PET-OMat-S (machine-learned potential) predicts that GaCoF6 [No. 148] has a unit cell volume (hexagonal axes, Z = 3) of 299.5 Å³ and a volume per atom of 12.48 Å³.
rev-vdW-DF2 predicts that Al4Se3S [No. 156] has a unit cell volume of 195.2 Å³, a number of formula units Z of 1 and a volume per atom of 24.40 Å³.